First-principles data

Cd2TaN3 (C2/m) by HSE06 → calculated band gap E_g 2.17 eV
KAlSeTe (I2_12_12_1), +2.4% strain applied along the [010] axis by HSE06 → calculated band gap E_g 3.31 eV
ordered Mg0.5Hg0.5S (P-4m2) by HSE06 → calculated band gap E_g 2.11 eV
Be3SiO5 (P-1) by HSE06 → calculated band gap E_g 7.53 eV
AgScGeS4 (I-4), cell parameters taken from AgAlGeS4 by HSE06 → calculated band gap E_g 2.69 eV
Rb2LuScS4 (P2/m) by HSE06 → calculated band gap E_g 2.96 eV
Co5Ni3Pt2 (Amm2), under +4.5% shear between [010] and [001] by r2SCAN → calculated band gap E_g 0.00 eV
Rb5KI6 (C2/m) by HSE06 → calculated band gap E_g 4.93 eV
C18H18Cl2N2O2 (P-1) by SOGGA11 → calculated band gap E_g 3.21 eV
Be13C5N2 (P4/mmm) by HSE06 → calculated band gap E_g 2.39 eV
Tl2PaSb2Se6 (C2/m) by HSE06 → calculated band gap E_g 1.86 eV
PdB2O4 (C2/c), cell parameters taken from ZnB2O4 by HSE06 (remark: doubtful) → calculated band gap E_g 1.16 eV
Ba3Np2N6 (I4/mmm) by HSE06 → calculated band gap E_g 0.87 eV
calcio-olivine (Ca2SiO4) by HSE06 → calculated band gap E_g 5.93 eV
Pt2Si (I4/mmm) by HSE06 → calculated band gap E_g 0.00 eV
Li8TaNb7O24 (R3) by HSE06 → calculated band gap E_g 5.15 eV